DFT results

Formula	Space group	Theory	Magnetic moment [μB per atom]
Cs2CdSe2	Ibam	rev-vdW-DF2	0.00
In$_{6}$WO$_{12}$	R-3	r²SCAN	0.00